Computed values

## ordered Ge0.75Si0.25 in P21/m
DFT-LDA results
unit cell volume (8 atoms): 169.4 Å³
volume per atom: 21.17 Å³

## ordered Li2Se0.5S0.5 in P4/mmm
SCAN results
unit-cell volume: 100.0 Å³
number of atoms in the cell: 6

## intermetallic GdCoPb3 in Fmm2
PET-OMat-S (machine-learned potential) results
conventional cell volume: 527.2 Å³
number of atoms in the cell: 20
volume per atom: 26.36 Å³

## tantalum molybdenum sulfide Ta2MoS6 in C2/m
r²SCAN+rVV10 results
conventional cell volume (Z = 2): 352.8 Å³

## HgZn3SSe3 in Cm
Stillinger-Weber (force field) results
volume of the unit cell: 373.2 Å³
number of atoms in the cell: 16

## C14H11ClN4O2S in P-1
r²SCAN+rVV10 results
cell volume: 677.8 Å³
number of formula units Z: 2
volume per atom: 10.27 Å³

## CdGa2SnAs4 in I-42m
DFT (PBEsol) results
unit cell volume: 403.4 Å³
number of formula units Z: 2

## TeSe in P4/mmm
DFT (PBEsol) results
unit-cell volume (2 atoms): 53.64 Å³

## titanium disulphide in P63/mmc
r²SCAN+rVV10 results
conventional cell volume (6 atoms): 117.5 Å³

## Mn4C2PSe in P-6m2
BEEF-vdW results
conventional cell volume (8 atoms): 90.42 Å³

## RbTaBr6 in R-3m
PET-MAD-S 1.6 (machine-learned potential) results
unit cell volume (hexagonal axes, 24 atoms): 820.9 Å³

## KTaO3 in Pm-3m
DFT (PBEsol) results
volume of the unit cell: 63.53 Å³
number of atoms in the cell: 5

## zinc orthosilicate in I-42d
SevenNet-0 (machine-learned potential) results
conventional cell volume: 331.2 Å³
number of atoms in the cell: 28

## cubic titanium(IV) carbide
r2SCAN meta-GGA results
cell volume V (8 atoms): 81.06 Å³

## barium chromium molybdenum telluride BaCrMoTe4 in P1
r2SCAN meta-GGA results
volume of the unit cell (49 atoms): 1588 Å³

## Cd4Co in I4/m
r2SCAN meta-GGA results
unit cell volume: 187.4 Å³
number of formula units Z: 2

## Cu2GeSb2 in I-42d
r2SCAN meta-GGA results
unit cell volume: 463.5 Å³
number of atoms in the cell: 20
volume per atom: 23.18 Å³

## ZrMoAl6 in P4/mmm
r²SCAN+rVV10 results
unit cell volume: 127.5 Å³
number of formula units Z: 1

## W2Ru5Co in Amm2
HSE06 hybrid DFT results
unit cell volume (Z = 2): 214.7 Å³

## CuPt-type GaAs0.5Sb0.5
DFT (PBEsol) results
unit cell volume (hexagonal axes): 307.4 Å³
number of atoms in the cell: 12

## Rb2AlGaSiGe in Cm
DFT (PBEsol) results
cell volume: 707.4 Å³
number of formula units Z: 4
volume per atom: 29.47 Å³

## CsRbH2Cl4 in I422
r²SCAN+rVV10 results
cell volume (16 atoms): 437.6 Å³

## yttrium gold silicide YAuSi in P63mc
DFT (PBEsol) results
cell volume (Z = 2): 119.7 Å³

## gadolinium mercury nitride Gd3HgN in Pm-3m
r2SCAN meta-GGA results
volume of the unit cell: 114.1 Å³
number of formula units Z: 1
volume per atom: 22.83 Å³

## ordered Sn0.75Ge0.25Se in Pm
rVV10 results
volume of the conventional unit cell: 223.4 Å³
number of atoms in the cell: 8
volume per atom: 27.93 Å³

## Ti5In2B8 in P-3m1
r2SCAN meta-GGA results
unit-cell volume (Z = 1): 163.7 Å³

## In2GaAlO6 in R3
DFT (PBE) results
cell volume (hexagonal axes): 342.3 Å³
number of formula units Z: 3
volume per atom: 11.41 Å³

## TbOBr in R-3m
rev-vdW-DF2 results
unit cell volume (hexagonal axes, 18 atoms): 380.3 Å³

## intermetallic PrFeCo4 in P-6m2
r2SCAN meta-GGA results
cell volume V (Z = 1): 88.14 Å³

## Cd5S2SeTe2 in I-4m2
PET-OMAD-S (machine-learned potential) results
cell volume: 579.2 Å³
number of atoms in the cell: 20

## Ba4LaSbTe4 in R3m
r²SCAN+rVV10 results
unit cell volume (hexagonal axes, Z = 3): 1241 Å³
volume per atom: 41.37 Å³

## SrTcO3 in Pm-3m
r2SCAN meta-GGA results
cell volume V (Z = 1): 62.15 Å³